Simulation summary

| compound | space group | functional | magnetic moment [μB/formula unit] |
|---|---|---|---|
| IrNi5Te4 | Pm, monoclinic | r2SCAN meta-GGA | 0.00 |
| lithium thioantimonate | Pmn2_1, orthorhombic | r2SCAN+rVV10 | 0.00 |
| Nb2O12Y5 | C2/m, monoclinic | r2SCAN meta-GGA | 0.00 |
| Co3Ni2 | P4/mmm, tetragonal | optB88-vdW | 6.22 |